r²SCAN+rVV10 run on CrTaO₄ (chromium tantalate) (I4₁md, no. 109) finished: largest longitudinal piezoelectric strain coefficient = 1.43 pC/N, largest longitudinal piezoelectric stress coefficient = 0.35 C/m², largest transverse coefficient e31,f of a clamped film = 0.42 C/m², hydrostatic piezoelectric coefficient = 0.2 pC/N, least principal strain coefficient in a field along the polar axis = -0.7 pC/N, largest piezoelectric shear coefficient = 3.6 pC/N